Computed values

Ba4AgAuO6 [Cmcm] by DFT-r2SCAN => bulk over shear modulus 2.21, longitudinal sound speed 4.20 km/s, transverse sound speed 2.23 km/s, mean sound speed 2.49 km/s, Debye temperature 281 K, minimum lattice thermal conductivity 0.69 W/(m K)
trigonal Ti4SbAs2P [P-3m1] by DFT-r2SCAN (remark: metallic, and in good metals electrons carry most of the heat) => bulk over shear modulus 1.67, longitudinal sound speed 5.92 km/s, transverse sound speed 3.41 km/s, mean sound speed 3.79 km/s, Debye temperature 431 K, minimum lattice thermal conductivity 1.0 W/(m K)
AuGeTe2 [Pmm2] by r2SCAN+rVV10 (remark: metallic, and in good metals electrons carry most of the heat) => bulk over shear modulus 2.17, longitudinal sound speed 3.50 km/s, transverse sound speed 1.87 km/s, mean sound speed 2.09 km/s, Debye temperature 214 K, minimum lattice thermal conductivity 0.48 W/(m K)
orthorhombic La2InBi [Cmcm] by r2SCAN+rVV10 (remark: metallic, and in good metals electrons carry most of the heat) => bulk over shear modulus 1.91, longitudinal sound speed 3.45 km/s, transverse sound speed 1.92 km/s, mean sound speed 2.14 km/s, Debye temperature 194 K, minimum lattice thermal conductivity 0.38 W/(m K)